Calculated properties

r2SCAN's bands fitted to HSE06's (with spin-orbit coupling) run on Be4 S5 Zn1 in #44, temperature: 300, bands: hse06, carriers: holes, doping: 19 finished: Eg of the adopted band structure in HSE06 with spin-orbit interaction = 3.83 eV
r2SCAN's bands fitted to HSE06's (with spin-orbit coupling) run on NaCl-type barium telluride, temperature: 300, bands: hse06, carriers: electrons, doping: 19 finished: Eg of the adopted band structure in HSE06 with spin-orbit interaction = 2.01 eV